Calculations on ZnIn₂TeSe₃ [No. 1] with HSE06 with spin–orbit coupling yield an intrinsic conductivity per unit relaxation time (σ/τ) at T = 900 K of 0.00025 ×10¹⁸ per Ω m s. Calculations on In4AsP3 [P-43m] with HSE06 with spin–orbit coupling yield an intrinsic conductivity per unit relaxation time (σ/τ) at T = 600 K of 8.6e-05 ×10¹⁸ per Ω m s and an intrinsic conductivity per unit relaxation time (σ/τ) at T = 900 K of 0.0056 ×10¹⁸ per Ω m s. Calculations on SmMgTl [No. 189] with HSE06 yield an intrinsic conductivity per unit relaxation time (σ/τ) at T = 300 K of 39 ×10¹⁸ per Ω m s, an intrinsic conductivity per unit relaxation time (σ/τ) at T = 600 K of 39 ×10¹⁸ per Ω m s and an intrinsic conductivity per unit relaxation time (σ/τ) at T = 900 K of 41 ×10¹⁸ per Ω m s. With r2SCAN+U with spin–orbit coupling, we obtain for TiNb3O6 [R-3] (remark: The undoped crystal's own electrons and holes change the coefficient by 10 μV/K or more up to 10¹⁸ per cm³ at 600 K and up to 10²⁰ at 900 K, and the second set's often at heavier doping and lower temperature too. Those values hang on the gap, and on giving electrons and holes the same relaxation time. HSE06 gives these bands a gap of 1.36 eV) an intrinsic a-axis conductivity per unit relaxation time (σa/τ) at T = 600 K of 0.0099 ×10¹⁸ per Ω m s, an intrinsic a-axis conductivity per unit relaxation time (σa/τ) at T = 900 K of 0.16 ×10¹⁸ per Ω m s, an undoped conductivity σ along lattice vector c divided by scattering time τ at 600 K of 0.0043 ×10¹⁸ per Ω m s and an undoped conductivity σ along lattice vector c divided by scattering time τ at 900 K of 0.067 ×10¹⁸ per Ω m s. Calculations on SrCa₂BN₃ [No. 123] with r2SCAN with spin–orbit coupling (remark: The undoped crystal's own electrons and holes change the coefficient by 10 μV/K or more up to 10¹⁹ per cm³ at 600 K and up to 10¹⁹ at 900 K, and the second set's often at heavier doping and lower temperature too. Those values, of which some even have their sign reversed, hang on the gap, and on giving electrons and holes the same relaxation time. r2SCAN usually makes a gap too narrow. HSE06 gives these bands a gap of 0.87 eV) yield an intrinsic conductivity per unit relaxation time (σ/τ) at T = 300 K of 0.00027 ×10¹⁸ per Ω m s, an intrinsic conductivity per unit relaxation time (σ/τ) at T = 600 K of 0.063 ×10¹⁸ per Ω m s and an intrinsic conductivity per unit relaxation time (σ/τ) at T = 900 K of 0.47 ×10¹⁸ per Ω m s. With r2SCAN with spin–orbit coupling, we obtain for MoP4 [C2/c] (remark: The undoped crystal's own electrons and holes change the coefficient by 10 μV/K or more up to 10²⁰ per cm³ at 300 K, up to 10²⁰ at 600 K and up to 10²⁰ at 900 K, and the second set's often at heavier doping and lower temperature too. Those values, of which some even have their sign reversed, hang on the overlap, and on giving electrons and holes the same relaxation time. r2SCAN can close a real gap. HSE06 gives these bands a gap of 0.03 eV) an intrinsic conductivity per unit relaxation time (σ/τ) at T = 300 K of 18 ×10¹⁸ per Ω m s, an intrinsic conductivity per unit relaxation time (σ/τ) at T = 600 K of 22 ×10¹⁸ per Ω m s and an intrinsic conductivity per unit relaxation time (σ/τ) at T = 900 K of 26 ×10¹⁸ per Ω m s. Calculations on Ga₂Te₅ [No. 36] with r2SCAN with spin–orbit coupling (remark: The undoped crystal's own electrons and holes change the coefficient by 10 μV/K or more up to 10¹⁹ per cm³ at 900 K, and the second set's often at heavier doping and lower temperature too. Those values hang on the gap, and on giving electrons and holes the same relaxation time. r2SCAN usually makes a gap too narrow) yield an intrinsic conductivity per unit relaxation time (σ/τ) at T = 600 K of 0.0026 ×10¹⁸ per Ω m s and an intrinsic conductivity per unit relaxation time (σ/τ) at T = 900 K of 0.076 ×10¹⁸ per Ω m s. With r2SCAN with spin–orbit coupling, we obtain for Cd2OS [I-42d] (remark: The undoped crystal's own electrons and holes change the coefficient by 10 μV/K or more up to 10¹⁸ per cm³ at 600 K and up to 10¹⁹ at 900 K, and the second set's often at heavier doping and lower temperature too. Those values, of which some even have their sign reversed, hang on the gap, and on giving electrons and holes the same relaxation time. r2SCAN usually makes a gap too narrow. HSE06 gives these bands a gap of 1.33 eV) an intrinsic conductivity per unit relaxation time (σ/τ) at T = 600 K of 0.0094 ×10¹⁸ per Ω m s and an intrinsic conductivity per unit relaxation time (σ/τ) at T = 900 K of 0.15 ×10¹⁸ per Ω m s. With r2SCAN with spin–orbit coupling, we obtain for V₂O₅ [No. 12] an intrinsic conductivity per unit relaxation time (σ/τ) at T = 900 K of 9.6e-05 ×10¹⁸ per Ω m s. Calculations on Bi₆GeTe₁₀ [No. 166] with r2SCAN with spin–orbit coupling (remark: The undoped crystal's own electrons and holes change the coefficient by 10 μV/K or more up to 10¹⁹ per cm³ at 300 K, up to 10²⁰ at 600 K and up to 10²⁰ at 900 K, and the second set's often at heavier doping and lower temperature too. Those values, of which some even have their sign reversed, hang on the gap, and on giving electrons and holes the same relaxation time. r2SCAN usually makes a gap too narrow. HSE06 gives these bands a gap of 0.02 eV) yield an intrinsic conductivity per unit relaxation time (σ/τ) at T = 300 K of 0.50 ×10¹⁸ per Ω m s, an intrinsic conductivity per unit relaxation time (σ/τ) at T = 600 K of 2.3 ×10¹⁸ per Ω m s and an intrinsic conductivity per unit relaxation time (σ/τ) at T = 900 K of 4.9 ×10¹⁸ per Ω m s. Calculations on Ba₂SnSbAs [No. 11] with HSE06 with spin–orbit coupling yield an intrinsic σ/τ along the most conductive axis at 300 K of 0.012 ×10¹⁸ per Ω m s, an intrinsic σ/τ along the most conductive axis at 600 K of 0.50 ×10¹⁸ per Ω m s, an intrinsic σ/τ along the most conductive axis at 900 K of 2.2 ×10¹⁸ per Ω m s, an intrinsic conductivity per relaxation time σ/τ at 300 K along the second most conductive axis of 0.0043 ×10¹⁸ per Ω m s, an intrinsic conductivity per relaxation time σ/τ at 600 K along the second most conductive axis of 0.16 ×10¹⁸ per Ω m s and an intrinsic conductivity per relaxation time σ/τ at 900 K along the second most conductive axis of 0.63 ×10¹⁸ per Ω m s. With HSE06 with spin–orbit coupling, we obtain for BaCaZnSb₂ [No. 36] an undoped conductivity σ along lattice vector c divided by scattering time τ at 300 K of 0.0012 ×10¹⁸ per Ω m s, an undoped conductivity σ along lattice vector c divided by scattering time τ at 600 K of 0.095 ×10¹⁸ per Ω m s and an undoped conductivity σ along lattice vector c divided by scattering time τ at 900 K of 0.51 ×10¹⁸ per Ω m s. Calculations on SnS [No. 2] with r2SCAN with spin–orbit coupling (remark: The undoped crystal's own electrons and holes change the coefficient by 10 μV/K or more up to 10¹⁸ per cm³ at 900 K, and the second set's often at heavier doping and lower temperature too. Those values hang on the gap, and on giving electrons and holes the same relaxation time. r2SCAN usually makes a gap too narrow. HSE06 gives these bands a gap of 0.99 eV) yield an intrinsic σ/τ along the most conductive axis at 600 K of 0.0059 ×10¹⁸ per Ω m s, an intrinsic σ/τ along the most conductive axis at 900 K of 0.13 ×10¹⁸ per Ω m s, an intrinsic conductivity per relaxation time σ/τ at 600 K along the second most conductive axis of 0.0033 ×10¹⁸ per Ω m s, an intrinsic conductivity per relaxation time σ/τ at 900 K along the second most conductive axis of 0.067 ×10¹⁸ per Ω m s, a relaxation-time-normalized conductivity at 600 K (undoped, third-highest principal value) of 0.0015 ×10¹⁸ per Ω m s and a relaxation-time-normalized conductivity at 900 K (undoped, third-highest principal value) of 0.032 ×10¹⁸ per Ω m s. With r2SCAN with spin–orbit coupling, we obtain for ZnInGaTeSe₃ [No. 1] an intrinsic conductivity per unit relaxation time (σ/τ) at T = 900 K of 0.00051 ×10¹⁸ per Ω m s. Calculations on Sn₅SeS₄ [No. 12] with r2SCAN with spin–orbit coupling (remark: The undoped crystal's own electrons and holes change the coefficient by 10 μV/K or more up to 10¹⁹ per cm³ at 300 K, up to 10²⁰ at 600 K and up to 10²⁰ at 900 K, and the second set's often at heavier doping and lower temperature too. Those values, of which some even have their sign reversed, hang on the gap, and on giving electrons and holes the same relaxation time. r2SCAN usually makes a gap too narrow. HSE06 gives these bands a gap of 0.13 eV) yield a relaxation-time-normalized conductivity at 300 K (undoped, third-highest principal value) of 0.65 ×10¹⁸ per Ω m s, a relaxation-time-normalized conductivity at 600 K (undoped, third-highest principal value) of 5.7 ×10¹⁸ per Ω m s and a relaxation-time-normalized conductivity at 900 K (undoped, third-highest principal value) of 14 ×10¹⁸ per Ω m s. With r2SCAN with spin–orbit coupling, we obtain for La₂Bi₄O₉ [No. 5] an intrinsic conductivity per unit relaxation time (σ/τ) at T = 900 K of 8.2e-05 ×10¹⁸ per Ω m s. Calculations on Bi₂Te₂Se [No. 11] with HSE06 with spin–orbit coupling yield an intrinsic σ/τ along the most conductive axis at 300 K of 0.29 ×10¹⁸ per Ω m s, an intrinsic σ/τ along the most conductive axis at 600 K of 3.9 ×10¹⁸ per Ω m s, an intrinsic σ/τ along the most conductive axis at 900 K of 13 ×10¹⁸ per Ω m s, an intrinsic conductivity per relaxation time σ/τ at 300 K along the second most conductive axis of 0.13 ×10¹⁸ per Ω m s, an intrinsic conductivity per relaxation time σ/τ at 600 K along the second most conductive axis of 1.4 ×10¹⁸ per Ω m s and an intrinsic conductivity per relaxation time σ/τ at 900 K along the second most conductive axis of 3.5 ×10¹⁸ per Ω m s. With HSE06 with spin–orbit coupling, we obtain for PdTeI₂ [No. 2] an intrinsic conductivity per unit relaxation time (σ/τ) at T = 300 K of 0.00016 ×10¹⁸ per Ω m s, an intrinsic conductivity per unit relaxation time (σ/τ) at T = 600 K of 0.050 ×10¹⁸ per Ω m s and an intrinsic conductivity per unit relaxation time (σ/τ) at T = 900 K of 0.46 ×10¹⁸ per Ω m s. With HSE06, we obtain for LiSmGe [No. 189] an intrinsic conductivity per unit relaxation time (σ/τ) at T = 300 K of 6.0 ×10¹⁸ per Ω m s, an intrinsic conductivity per unit relaxation time (σ/τ) at T = 600 K of 12 ×10¹⁸ per Ω m s and an intrinsic conductivity per unit relaxation time (σ/τ) at T = 900 K of 17 ×10¹⁸ per Ω m s. Calculations on SrCu₂GeS₄ [No. 154] with r2SCAN with spin–orbit coupling yield an intrinsic conductivity per unit relaxation time (σ/τ) at T = 900 K of 0.00063 ×10¹⁸ per Ω m s. With HSE06 with spin–orbit coupling, we obtain for Ge₄TeSe₃ [No. 31] an intrinsic a-axis conductivity per unit relaxation time (σa/τ) at T = 600 K of 0.0070 ×10¹⁸ per Ω m s, an intrinsic a-axis conductivity per unit relaxation time (σa/τ) at T = 900 K of 0.18 ×10¹⁸ per Ω m s, an undoped electrical conductivity over relaxation time along the b axis at 600 K of 0.0043 ×10¹⁸ per Ω m s, an undoped electrical conductivity over relaxation time along the b axis at 900 K of 0.11 ×10¹⁸ per Ω m s, an undoped conductivity σ along lattice vector c divided by scattering time τ at 600 K of 0.0017 ×10¹⁸ per Ω m s and an undoped conductivity σ along lattice vector c divided by scattering time τ at 900 K of 0.052 ×10¹⁸ per Ω m s. With r2SCAN with spin–orbit coupling, we obtain for AgBSe2 [C2/c] an intrinsic σ/τ along the most conductive axis at 900 K of 0.0034 ×10¹⁸ per Ω m s, an intrinsic conductivity per relaxation time σ/τ at 900 K along the second most conductive axis of 0.0027 ×10¹⁸ per Ω m s and a relaxation-time-normalized conductivity at 900 K (undoped, third-highest principal value) of 0.0015 ×10¹⁸ per Ω m s. With r2SCAN with spin–orbit coupling, we obtain for α-NaFeO2-type KBiSe₂ (remark: The undoped crystal's own electrons and holes change the coefficient by 10 μV/K or more up to 10¹⁹ per cm³ at 900 K, and the second set's often at heavier doping and lower temperature too. Those values, of which some even have their sign reversed, hang on the gap, and on giving electrons and holes the same relaxation time. r2SCAN usually makes a gap too narrow. HSE06 gives these bands a gap of 1.17 eV) an intrinsic conductivity per unit relaxation time (σ/τ) at T = 600 K of 0.0018 ×10¹⁸ per Ω m s and an intrinsic conductivity per unit relaxation time (σ/τ) at T = 900 K of 0.062 ×10¹⁸ per Ω m s. Calculations on PdAg2S [Cmcm] with r2SCAN with spin–orbit coupling (remark: The undoped crystal's own electrons and holes change the coefficient by 10 μV/K or more up to 10²¹ per cm³ at 300 K, up to 10²¹ at 600 K and up to 10²¹ at 900 K, and the second set's often at heavier doping and lower temperature too. Those values, of which some even have their sign reversed, hang on the overlap, and on giving electrons and holes the same relaxation time. r2SCAN can close a real gap. HSE06 gives these bands no gap) yield an undoped conductivity σ along lattice vector c divided by scattering time τ at 300 K of 200 ×10¹⁸ per Ω m s, an undoped conductivity σ along lattice vector c divided by scattering time τ at 600 K of 200 ×10¹⁸ per Ω m s and an undoped conductivity σ along lattice vector c divided by scattering time τ at 900 K of 200 ×10¹⁸ per Ω m s. Calculations on Ag₂BeSnSe₄ [No. 82] with r2SCAN with spin–orbit coupling (remark: The undoped crystal's own electrons and holes change the coefficient by 10 μV/K or more up to 10¹⁸ per cm³ at 900 K, and the second set's often at heavier doping and lower temperature too. Those values hang on the gap, and on giving electrons and holes the same relaxation time. r2SCAN usually makes a gap too narrow. HSE06 gives these bands a gap of 1.39 eV) yield an intrinsic conductivity per unit relaxation time (σ/τ) at T = 600 K of 0.0012 ×10¹⁸ per Ω m s and an intrinsic conductivity per unit relaxation time (σ/τ) at T = 900 K of 0.038 ×10¹⁸ per Ω m s. With r2SCAN with spin–orbit coupling, we obtain for LaInGeS4 [P21] an intrinsic conductivity per unit relaxation time (σ/τ) at T = 900 K of 0.00019 ×10¹⁸ per Ω m s. With r2SCAN with spin–orbit coupling, we obtain for Rb₃Au₇ [No. 65] (remark: The undoped crystal's own electrons and holes change the coefficient by 10 μV/K or more up to 10²¹ per cm³ at 300 K, up to 10²¹ at 600 K and up to 10²¹ at 900 K, and the second set's often at heavier doping and lower temperature too. Those values, of which some even have their sign reversed, hang on the overlap, and on giving electrons and holes the same relaxation time. r2SCAN can close a real gap. HSE06 gives these bands no gap) an undoped conductivity σ along lattice vector c divided by scattering time τ at 300 K of 360 ×10¹⁸ per Ω m s, an undoped conductivity σ along lattice vector c divided by scattering time τ at 600 K of 350 ×10¹⁸ per Ω m s and an undoped conductivity σ along lattice vector c divided by scattering time τ at 900 K of 340 ×10¹⁸ per Ω m s. Calculations on AgCuAl₂Te₄ [No. 121] with r2SCAN with spin–orbit coupling (remark: The undoped crystal's own electrons and holes change the coefficient by 10 μV/K or more up to 10¹⁸ per cm³ at 900 K, and the second set's often at heavier doping and lower temperature too. Those values hang on the gap, and on giving electrons and holes the same relaxation time. r2SCAN usually makes a gap too narrow. HSE06 gives these bands a gap of 1.30 eV) yield an intrinsic a-axis conductivity per unit relaxation time (σa/τ) at T = 600 K of 0.00054 ×10¹⁸ per Ω m s, an intrinsic a-axis conductivity per unit relaxation time (σa/τ) at T = 900 K of 0.022 ×10¹⁸ per Ω m s, an undoped conductivity σ along lattice vector c divided by scattering time τ at 600 K of 0.00040 ×10¹⁸ per Ω m s and an undoped conductivity σ along lattice vector c divided by scattering time τ at 900 K of 0.016 ×10¹⁸ per Ω m s. Calculations on HgTe [P3221] with HSE06 with spin–orbit coupling yield an intrinsic conductivity per unit relaxation time (σ/τ) at T = 600 K of 0.0011 ×10¹⁸ per Ω m s and an intrinsic conductivity per unit relaxation time (σ/τ) at T = 900 K of 0.040 ×10¹⁸ per Ω m s. Calculations on eta-TiNi₃ with r2SCAN with spin–orbit coupling (remark: The undoped crystal's own electrons and holes change the coefficient by 10 μV/K or more up to 10²¹ per cm³ at 300 K, up to 10²¹ at 600 K and up to 10²¹ at 900 K, and the second set's often at heavier doping and lower temperature too. Those values, of which some even have their sign reversed, hang on the overlap, and on giving electrons and holes the same relaxation time) yield an intrinsic conductivity per unit relaxation time (σ/τ) at T = 300 K of 79 ×10¹⁸ per Ω m s, an intrinsic conductivity per unit relaxation time (σ/τ) at T = 600 K of 81 ×10¹⁸ per Ω m s and an intrinsic conductivity per unit relaxation time (σ/τ) at T = 900 K of 84 ×10¹⁸ per Ω m s. With r2SCAN with spin–orbit coupling, we obtain for Hg₃ZnS₄ [No. 215] (remark: The undoped crystal's own electrons and holes change the coefficient by 10 μV/K or more up to 10¹⁹ per cm³ at 600 K and up to 10¹⁹ at 900 K, and the second set's often at heavier doping and lower temperature too. Those values, of which some even have their sign reversed, hang on the gap, and on giving electrons and holes the same relaxation time. r2SCAN usually makes a gap too narrow. HSE06 gives these bands a gap of 1.04 eV) an intrinsic conductivity per unit relaxation time (σ/τ) at T = 300 K of 0.00081 ×10¹⁸ per Ω m s, an intrinsic conductivity per unit relaxation time (σ/τ) at T = 600 K of 0.11 ×10¹⁸ per Ω m s and an intrinsic conductivity per unit relaxation time (σ/τ) at T = 900 K of 0.65 ×10¹⁸ per Ω m s. Calculations on SrAs [No. 189] with HSE06 with spin–orbit coupling yield an intrinsic conductivity per unit relaxation time (σ/τ) at T = 300 K of 3.7e-05 ×10¹⁸ per Ω m s, an intrinsic conductivity per unit relaxation time (σ/τ) at T = 600 K of 0.022 ×10¹⁸ per Ω m s and an intrinsic conductivity per unit relaxation time (σ/τ) at T = 900 K of 0.25 ×10¹⁸ per Ω m s.